[r2SCAN+rVV10] H3 N1 O3 S1 (Pbca): energy above the hull (EAH) = 23 meV atom⁻¹, crystal binding energy relative to isolated atoms = 3.89 eV per atom, ρ = 2.22 g cm⁻³ [observed: density 2.15 g/cm³ (orthorhombic)]
[r2SCAN+rVV10] bismuth indium sulfide BiInS2 (C2/c): λ at the reflectance dip = 500 nm, reflectivity at the dip = 27 %
[DFT-LDA] Cd-Ga compound CdGa2 (I4/mmm) (remark: doubtful: it includes the strain energy of another functional's geometry): enthalpy of formation = 0.07 eV per atom
[r2SCAN meta-GGA] Mn5FeCo4 (P4/mmm): CIE 1976 lightness = 75, color coordinate a* = 1, b* = -4, chroma (C*ab) = 5
[N12] V-Cu-Cd compound VCuCd2 (P4/mmm) (remark: not the ground state): elastic constant C12 = 71.72 GPa, elastic constant C13 = 79.50 GPa, elastic constant C33 = 117.9 GPa, elastic constant C44 = 62.61 GPa, largest local spin magnetic moment μ_spin = 1.709 μB, ν_VRH = 0.312
[r2SCAN meta-GGA] tantalum molybdenum carbide Ta2Mo2C3 (C2/m), (101) face: WF = 3.87 eV
[SOGGA] Ca-Cu-Bi compound CaCuBi (Pnma) (remark: without LO-TO splitting): highest-frequency Γ mode without LO–TO splitting = 213 cm⁻¹
[r2SCAN meta-GGA] lanthanum tin telluride La4SnTe3 (Cmmm): width of the photon-energy range with indefinite permittivity = 0.00 eV, chroma C* = 7, lightness index L* = 63, a* = 0.00, yellowness (b*) = 7, smallest principal plasma frequency ħω_p = 3.54 eV
[r2SCAN+U] As2 Co7 O12 (Imma): phonon free energy at 50 K = 67 meV atom⁻¹, phonon free energy at 100 K = 66 meV atom⁻¹, phonon free energy at 200 K = 58 meV atom⁻¹, phonon free energy at 298 K = 43 meV atom⁻¹, phonon free energy at 600 K = -41 meV atom⁻¹, phonon free energy at 1000 K = -207 meV atom⁻¹
[r2SCAN with HSE06's shift] non-crystalline Al0.38Si0.28Sr0.2Hf0.14O1.13N0.32 (remark: a learned potential made the glass): theoretical optical band gap Eg from the Tauc plot = 4.602 eV, n (λ = 633 nm) = 1.788
[r2SCAN meta-GGA] dysprosium gallium oxide Dy3GaO6 (Cmc21): powder SHG coefficient = 1.01 pm/V, max. d_SHG (all polarizations parallel) = 1.77 pm/V, nonlinear optical Miller delta δM = 0.042 pm/V
[r2SCAN meta-GGA] Sr-Pd-Au compound Sr6PdAu5 (Cmmm): Fermi-level DOS projected onto Sr 4d orbitals (per eV per Sr atom) = 0.81, Fermi-level DOS projected onto Pd 4d orbitals (per eV per Pd atom) = 0.11, Fermi-level DOS projected onto Au 5d orbitals (per eV per Au atom) = 0.044
[r2SCAN meta-GGA] Cu2Cd0.333Zn0.667GeSe4 (I-42m), chemically disordered alloy: mean nearest-neighbour Cd–Se distance = 2.65 Å, mean nearest-neighbour Zn–Se distance = 2.48 Å
[r2SCAN meta-GGA] Gd2 Mg3 Pd1 Rh2 Y1 (Amm2): Mg–Pd nearest-neighbor distance = 2.70 Å, Mg–Rh nearest-neighbor distance = 2.83 Å, Gd–Rh nearest-neighbor distance = 2.99 Å, Y–Rh nearest-neighbor distance = 3.00 Å
[r2SCAN+rVV10 shifted to the HSE06 gap] rubidium lithium protactinium telluride Rb2LiPaTe4 (P2/m): index of refraction for b-polarized light (589 nm) = 2.54, refractive index at 589 nm for light polarized nearly perpendicular to the ab plane = 2.71, index of refraction at 8° to the a-axis for a wavelength of 589 nm = 3.34
[GGA-PBEsol] Mn1 O5 Se2(001) (C2/c), slab thickness = 10.2 Å: surface electron affinity = 3.34 eV
[r2SCAN+rVV10 with HSE06 band edges] As1 Ba2 Li2 Sb1 (P-6m2), lanthanum substitutional on barium, defect formation energy minimized over growth conditions (remark: further charges may be stable): formation energy in the +1 charge state with the Fermi level at the valence band maximum = -0.58 eV, formation energy in the -1 charge state with the Fermi level at the valence band maximum = 2.31 eV
[r2SCAN meta-GGA] Ca8Mg2Ni (C2/m): (ρλ)_max (worst transport axis) = 23.4 ×10⁻¹⁶ Ω m², spin polarization of the current = 2 %
[r2SCAN meta-GGA] CaMg5Pd6 (P2/m): (ρλ)_max (worst transport axis) = 15.3 ×10⁻¹⁶ Ω m²
[r2SCAN meta-GGA] La6AgIn5, (010) film, about 8 Å thick ({110} on the underlying cubic axes): WF = 3.46 eV
[r2SCAN meta-GGA] La-Rh-Pd-Al compound LaRhPdAl2 (P4/nmm): CIE 1976 lightness = 80, color coordinate a* = 0.00, b* = 9, chroma (C*ab) = 9
[r2SCAN meta-GGA] Ge1 La1 S3 (Pna21): Fermi-level DOS projected onto La 5d orbitals (per eV per La atom) = 0.017, Fermi-level DOS projected onto La 4f orbitals (per eV per La atom) = 0.007, Fermi-level DOS projected onto Ge 4s orbitals (per eV per Ge atom) = 0.065, Fermi-level DOS projected onto Ge 4p orbitals (per eV per Ge atom) = 0.048, Fermi-level DOS projected onto S 3p orbitals (per eV per S atom) = 0.038
[r2SCAN+rVV10] Br1 Mn1 Sb1 Se2 (Pnma) (remark: without LO-TO splitting): highest-frequency Γ mode without LO–TO splitting = 226 cm⁻¹
[r2SCAN meta-GGA] CaSn (Cmcm): number of 5s electrons per tin atom in filled states = 1.6, mean energy of the filled tin 5s states measured from the Fermi level = -7.61 eV, number of 5p electrons per tin atom in filled states = 3.6, mean energy of the filled tin 5p states measured from the Fermi level = -2.37 eV